DFT results

1. BaScPt2Al (I-4m2): DFT (r2SCAN) volume-normalised absorption cross-section of a small spherical particle in water over 400–700 nm 20 μm²/μm³, volume-normalised absorption cross-section of a small spherical particle in water over 700–1350 nm 7.4 μm²/μm³